Computed values

| formula | symmetry | functional | result |
|---|---|---|---|
| scheelite-type lead(II) molybdate | - | r²SCAN | cell volume V 359.0 Å³; number of formula units Z 4 |
| CdMgO$_{2}$ | No. 194 | r²SCAN | unit cell volume 126.0 Å³; number of formula units Z 2; volume per atom 15.75 Å³ |
| FeNi$_{3}$S$_{4}$ | No. 215 | BEEF-vdW | unit cell volume (8 atoms) 140.6 Å³; volume per atom 17.58 Å³ |
| bcc chromium metal | - | revPBE+D3 | cell volume V (2 atoms) 22.48 Å³ |